C12H14N6Ni [P-1] by r2SCAN+rVV10 => CBM effective mass 2.00 m₀
C12H12N2Te2 [P-1], at 2 GPa by HISS => CBM effective mass 0.81 m₀
Rb2ZrClBr5 [I4mm] by r2SCAN (remark: doubtful) => CBM effective mass 1.64 m₀
ordered Mg0.25Zn0.75Se0.5Te0.5 [Amm2] by PBEsol => CBM effective mass 0.10 m₀
zinc-blende boron monophosphide [F-43m] by r2SCAN => CBM effective mass 0.32 m₀ [experiment: electron mass = 0.67 m_e (zincblende, 300 K)]
ordered AlAs0.5P0.5 [R3m] by TASK => CBM effective mass 0.32 m₀
RbBiSe2 [R-3m] by TASK => CBM effective mass 0.25 m₀
MoTl3F6 [R-3m] by r2SCAN+U => CBM effective mass 0.43 m₀